DFT results

r2SCAN meta-GGA gives orthorhombic YbCmS₃ (Cmcm) a cohesive energy per atom of 5.09 eV/atom, a D(EF) of 0.43 per eV per atom, an unenhanced Sommerfeld coefficient γ of 1.21 ×10⁻⁴ k_B/K per atom, a density ρ of 7.49 g cm⁻³, a net magnetisation of 6.07 μB per formula unit and a DFT+SOC formation energy of -2.160 eV/atom. r2SCAN meta-GGA predicts that orthorhombic FeB₂ (iron diboride) (Pmmn) has an E_above_hull of 65 meV atom⁻¹, a cohesive energy per atom of 5.79 eV/atom, a D(EF) of 0.18 per eV per atom, an unenhanced Sommerfeld coefficient γ of 1.26 mJ/(mol K²) and a density ρ of 5.65 g cm⁻³. r2SCAN meta-GGA predicts that tetragonal Al₂NbTi₅ (I4/mmm) has an E_above_hull of 73 meV atom⁻¹, a cohesive energy per atom of 4.85 eV/atom, a D(EF) of 0.70 per eV per atom, an unenhanced Sommerfeld coefficient γ of 13.20 mJ/(mol K²) and a density ρ of 4.74 g cm⁻³. r2SCAN meta-GGA gives LaAgSi2 (Cmcm) an E_above_hull of 0.0 meV atom⁻¹, a cohesive energy per atom of 4.62 eV/atom, a D(EF) of 0.26 per eV per atom, an unenhanced Sommerfeld coefficient γ of 2.48 mJ/(mol K²) and a density ρ of 6.14 g cm⁻³. harmonic phonons (r²SCAN+U, with PBEsol+U's Born charges) gives monoclinic V₆CdCu₉Rb₂O₂₆ (Pm) a first phononic bandgap edge ratio f_upper/f_lower from r2SCAN+U (1 when there is no gap) of 1.03, a r2SCAN+U ZPE of 66.1 meV atom⁻¹, a r2SCAN+U vibrational entropy S_vib at 298 K of 959 J/(mol K) and a vibrational heat capacity Cv at 298 K from r2SCAN+U harmonic phonons of 840 J/(mol K). r2SCAN meta-GGA gives monoclinic TaTi₃C (C2/m) an E_above_hull of 100 meV atom⁻¹, a cohesive energy per atom of 6.28 eV/atom, a D(EF) of 1.02 per eV per atom, an unenhanced Sommerfeld coefficient γ of 12.05 mJ/(mol K²), a density ρ of 7.39 g cm⁻³ and a DFT+SOC formation energy of -0.356 eV/atom. PBEsol+DMFT gives Ru2Pt4CoCu (C222) a γ of 31.656 mJ/(mol K²). r2SCAN meta-GGA predicts that triclinic CuRuLa₃ (P-1) has an E_above_hull of 64 meV atom⁻¹, a cohesive energy per atom of 4.60 eV/atom, a D(EF) of 0.69 per eV per atom, an unenhanced Sommerfeld coefficient γ of 8.20 mJ/(mol K²) and a density ρ of 7.01 g cm⁻³. r2SCAN meta-GGA predicts that ε-Ag3Sn (Pmmn) has a specific heat capacity at 300 K of 0.237 J g⁻¹ K⁻¹ and a Cel of 0.8 J/(mol K). r2SCAN meta-GGA predicts that ScPd6Ga2 (C2/m) has an E_above_hull of 83 meV atom⁻¹, a cohesive energy per atom of 4.48 eV/atom, a D(EF) of 0.39 per eV per atom, an unenhanced Sommerfeld coefficient γ of 8.19 mJ/(mol K²) and a density ρ of 9.91 g cm⁻³. r2SCAN meta-GGA predicts that tetragonal SnF₄ (tin(IV) fluoride) (I4₁/a) has a constant-volume heat capacity (Cv, 50 K) of 14.0 J/(mol K), a constant-volume heat capacity (Cv, 100 K) of 40.5 J/(mol K), a constant-volume heat capacity (Cv, 200 K) of 81.5 J/(mol K), a constant-volume heat capacity (Cv, 298 K) of 100.5 J/(mol K), a constant-volume heat capacity (Cv, 600 K) of 118.0 J/(mol K) and a constant-volume heat capacity (Cv, 1000 K) of 122.0 J/(mol K). r2SCAN meta-GGA predicts that Cr2NiRh9 (P4/mmm) has an E_above_hull of 6 meV atom⁻¹, a cohesive energy per atom of 5.15 eV/atom, a D(EF) of 0.91 per eV per atom, an unenhanced Sommerfeld coefficient γ of 25.8 mJ/(mol K²) and a density ρ of 11.24 g cm⁻³. r²SCAN+U gives V3W2O12 (Pbcn) an E_above_hull of 85 meV atom⁻¹, a D(EF) of 0.15 per eV per atom, an unenhanced Sommerfeld coefficient γ of 5.9 mJ/(mol K²), a density ρ of 4.36 g cm⁻³ and a D(EF) with spin-orbit interaction of 0.15 per eV per atom. r2SCAN meta-GGA gives orthorhombic Al₃O₃N (Pnma) a constant-volume heat capacity (Cv, 50 K) of 2.1 J/(mol K), a constant-volume heat capacity (Cv, 100 K) of 19.6 J/(mol K), a constant-volume heat capacity (Cv, 200 K) of 72.8 J/(mol K), a constant-volume heat capacity (Cv, 298 K) of 109.9 J/(mol K), a constant-volume heat capacity (Cv, 600 K) of 153.3 J/(mol K) and a constant-volume heat capacity (Cv, 1000 K) of 166.6 J/(mol K). r²SCAN, harmonic predicts that alpha-neodymium(III) sulfide (Nd2S3) has a first phonon band gap edge ratio from r2SCAN (upper/lower, 1 when there is no gap) of 1, a DFT-r2SCAN zero point energy of 33.4 meV atom⁻¹ and a vibrational contribution to the entropy at 298 K using the r²SCAN functional of 160.5 J/(mol K). Experimentally, it has a standard entropy of 185.4 J/(mol K) (orthorhombic, 298 K). PBEsol+DMFT predicts that rhombohedral Al₄Ni₂Mn (R-3m) has a γ of 59.374 mJ/(mol K²). r2SCAN meta-GGA predicts that orthorhombic NiMg₄La (Pmma) has an E_above_hull of 17 meV atom⁻¹, a cohesive energy per atom of 2.71 eV/atom, a D(EF) of 0.68 per eV per atom, an unenhanced Sommerfeld coefficient γ of 9.60 mJ/(mol K²) and a density ρ of 3.58 g cm⁻³. r2SCAN meta-GGA predicts that Hf2ZrSn (P4/mmm) has an E_above_hull of 71 meV atom⁻¹, a cohesive energy per atom of 5.72 eV/atom, a D(EF) of 0.81 per eV per atom, an unenhanced Sommerfeld coefficient γ of 7.60 mJ/(mol K²), a density ρ of 10.8 g cm⁻³ and a DFT+SOC formation energy of -0.306 eV/atom. PBEsol+DMFT gives trigonal GaCoMoC (P-3m1) a γ of 4.452 mJ/(mol K²). PET-OMAD-S (machine-learned potential) predicts that Li2AgSn (F-43m) has a lowest Γ-point phonon frequency excluding acoustic modes (imaginary reported as negative) of 126.1 cm^-1, an average linear thermal expansion coefficient at 300 K of 22.54 ppm/K, an overall Grueneisen parameter (T = 300 K) of 1.582, a heat capacity Cp at 300 K of 94.16 J/(mol K) and an entropy at 298.15 K of 132.20 J/(mol K). r2SCAN meta-GGA gives orthorhombic AlCuBa (Pnma) an E_above_hull of 133 meV atom⁻¹, a cohesive energy per atom of 3.28 eV/atom, a D(EF) of 0.18 per eV per atom, an unenhanced Sommerfeld coefficient γ of 1.23 mJ/(mol K²) and a density ρ of 5.18 g cm⁻³. r2SCAN meta-GGA gives KNd(SO4)2 (P-1) a constant-volume heat capacity (Cv, 50 K) of 44 J/(mol K), a constant-volume heat capacity (Cv, 100 K) of 101 J/(mol K), a constant-volume heat capacity (Cv, 200 K) of 161 J/(mol K), a constant-volume heat capacity (Cv, 298 K) of 199 J/(mol K), a constant-volume heat capacity (Cv, 600 K) of 258 J/(mol K) and a constant-volume heat capacity (Cv, 1000 K) of 282 J/(mol K). DFT (PBEsol) predicts that monoclinic PbHfO₃ (lead hafnate) (P2₁/m) has a lowest Γ-point phonon frequency excluding acoustic modes (imaginary reported as negative) of 55.99 cm^-1, an average linear thermal expansion coefficient at 300 K of 8.489 ppm/K, an overall Grueneisen parameter (T = 300 K) of 0.947, a heat capacity Cp at 300 K of 101.60 J/(mol K) and an entropy at 298.15 K of 121.20 J/(mol K). r2SCAN meta-GGA predicts that InAsO4 (I41/amd) has a 50 K vibrational entropy of 7.2 J/(mol K), a 100 K vibrational entropy of 30.0 J/(mol K), a 200 K vibrational entropy of 79.2 J/(mol K), a 298 K vibrational entropy of 118.8 J/(mol K), a 600 K vibrational entropy of 205.8 J/(mol K) and a 1000 K vibrational entropy of 277.8 J/(mol K). r2SCAN meta-GGA predicts that SrLa2Rh9 (R-3m) has an E_above_hull of 11 meV atom⁻¹, a cohesive energy per atom of 5.31 eV/atom, a D(EF) of 1.00 per eV per atom, an unenhanced Sommerfeld coefficient γ of 28.3 mJ/(mol K²) and a density ρ of 9.87 g cm⁻³. PBEsol+DMFT predicts that FeB-type MnB (Pnma) (+2% biaxial strain in the (100) plane, other dimensions held) has a γ of 25.40 mJ/(mol K²). As measured, unstrained MnB (Pnma) has a Sommerfeld coefficient of 5.48 mJ/(mol K²). r²SCAN+U predicts that orthorhombic VO (vanadium monoxide) (Pmmn) has a constant-volume heat capacity (Cv, 50 K) of 2.4 J/(mol K), a constant-volume heat capacity (Cv, 100 K) of 12.4 J/(mol K), a constant-volume heat capacity (Cv, 200 K) of 30.4 J/(mol K), a constant-volume heat capacity (Cv, 298 K) of 39.2 J/(mol K), a constant-volume heat capacity (Cv, 600 K) of 46.8 J/(mol K) and a constant-volume heat capacity (Cv, 1000 K) of 48.8 J/(mol K). Experimentally, VO (Fm-3m) has a heat capacity of 45.4 J/(mol K) (298 K). DFT (PBEsol) gives Sc2RuCo (P4/mmm) an entropy at 298.15 K of 119.92 J/(mol K). r²SCAN+rVV10 gives monoclinic AgP₂Se₆ (C2/c) an E_above_hull of 77 meV atom⁻¹, a cohesive energy per atom of 2.95 eV/atom, a D(EF) of 0.39 per eV per atom, an unenhanced Sommerfeld coefficient γ of 8.19 mJ/(mol K²) and a density ρ of 4.68 g cm⁻³. PBEsol+DMFT predicts that monoclinic Al₂Ni₃Co (P2/m) has a γ of 33.390 mJ/(mol K²). PBEsol+DMFT predicts that NbW (P4/nmm) has a γ of 2.960 mJ/(mol K²). r2SCAN meta-GGA gives tetragonal MnVAs (P4/nmm) a 50 K vibrational entropy of 6.0 J/(mol K), a 100 K vibrational entropy of 25.2 J/(mol K), a 200 K vibrational entropy of 61.8 J/(mol K), a 298 K vibrational entropy of 88.2 J/(mol K), a 600 K vibrational entropy of 138.3 J/(mol K) and a 1000 K vibrational entropy of 176.1 J/(mol K).